DFT results

Ge3Sn2SeTe4 (Imm2)
functional: LDA
volume of the unit cell: 537.0 Å³
number of formula units Z: 2

hexagonal Sn₃V₂Zr₃B (P6₃/mcm)
functional: r2SCAN
unit-cell volume: 333.7 Å³
number of atoms in the cell: 18

hexagonal Pd₁₃La₃B₂ (P6/mmm)
functional: r2SCAN
unit cell volume (18 atoms): 310.1 Å³

tetragonal HgNaSbSe₄ (I4̄)
functional: r2SCAN
unit cell volume (14 atoms): 464.6 Å³

Ti4AlSiC2 (P-6m2)
functional: PBEsol
unit-cell volume: 104.8 Å³
number of formula units Z: 1

monoclinic zirconium silicate (C2/m)
functional: PBEsol
volume of the unit cell (24 atoms): 290.6 Å³

gamma-manganese dioxide (C2/m)
functional: r2SCAN
remark: not the ground state
volume of the conventional unit cell: 173.9 Å³
number of formula units Z: 6

orthorhombic Cu₃LiS₂ (Ibam)
functional: r2SCAN+rVV10
conventional cell volume (24 atoms): 419.3 Å³